Simulation summary

C14 YOs2 | MACE-MPA-0 (machine-learned potential) | unit cell volume (Z = 4) 218.1 Å³ | volume per atom 18.18 Å³
CsZnCd3PAs2 (Fmmm) | r²SCAN | unit cell volume (64 atoms) 1685 Å³
copper cadmium tin oxide (Cu2CdSnO4) (#99) | MACE-MPA-0 (machine-learned potential) | unit cell volume (Z = 1) 123.3 Å³
LaAuGe (P213) | r²SCAN | unit cell volume 302.6 Å³ | number of atoms in the cell 12